With r2SCAN meta-GGA, we obtain for O6Os2Pb [R32] a mass per unit volume of 9.90 g/cm3, an energy relative to competing phases of 130 meV/atom and a crystal binding energy relative to isolated atoms of 5.07 eV per atom. Calculations on Lu2O6PbSr [R3] with r2SCAN meta-GGA yield a mass per unit volume of 8.52 g/cm3. With r2SCAN meta-GGA, we obtain for AsBiSr [P21/m] a mass per unit volume of 6.69 g/cm3, an energy relative to competing phases of 52 meV/atom, a crystal binding energy relative to isolated atoms of 3.12 eV per atom and a DOS at EF of 0.27 per eV per atom. With r2SCAN meta-GGA, we obtain for AsBa6KRh2 [P-3m1] a mass per unit volume of 3.84 g/cm3 and a crystal binding energy relative to isolated atoms of 3.11 eV per atom.